crystal  space group  theory  result
tetragonal Co₃Cu₃Cd₂N₂  No. 115  PET-OMat-S (machine-learned potential)  volume of the conventional unit cell (10 atoms) 118.8 Å³; volume per atom 11.88 Å³
La3RhZn2  P4/mmm  HSE06  cell volume V (Z = 1) 153.6 Å³
zinc-blende aluminum antimonide  -  vdW-DF2  volume of the unit cell 256.0 Å³; number of formula units Z 4
monoclinic CoSn₃Te  No. 4  r2SCAN+rVV10  unit cell volume 243.3 Å³; number of formula units Z 2
orthorhombic TaNbFe  No. 69  r2SCAN  unit cell volume (24 atoms) 372.2 Å³; volume per atom 15.51 Å³
Bi2FeAlO6  C2/m  PBEsol  cell volume V 220.7 Å³; number of atoms in the cell 20; volume per atom 11.03 Å³
trigonal Zr₅S₂Se₆Te₂  No. 156  r2SCAN+rVV10  unit cell volume (15 atoms) 391.3 Å³
trigonal MoSi₂C₃  No. 156  LDA  conventional cell volume 130.5 Å³; number of formula units Z 2